{"formula": "CaCo2As2", "sg": "I4/mmm", "xc": "PBE", "total magnetic moment [μB/formula unit]": 1.32}
{"formula": "MnScHf2O5N", "sg": "P31m", "xc": "r2SCAN+U", "remark": "the magnetic order is undecided", "magnetic moment [μB/formula unit]": 1.52}
{"formula": "ScCo2Ge2", "sg": "I4/mmm", "xc": "r2SCAN", "magnetic moment [μB per formula unit]": 0.00}
{"formula": "CeRu4Sb12", "sg": "Im-3", "xc": "r2SCAN+D3", "remark": "in its own antiferromagnetic order", "net moment [μB/formula unit]": 0.00}
{"formula": "SnS6", "sg": "P-1", "xc": "r2SCAN+rVV10", "total spin moment per formula unit [μB]": 0.00}
{"formula": "ZnAl2SnO5", "sg": "P2_1", "xc": "r2SCAN+rVV10", "magnetic moment per formula unit [μB]": 0.00}
{"formula": "Li3FeV4O12", "sg": "C2", "xc": "r2SCAN+U", "total magnetic moment per formula unit [μB]": 0.00}
{"formula": "PdIn7Se20", "sg": "P1", "xc": "r2SCAN+rVV10", "total spin moment per formula unit [μB]": 0.00}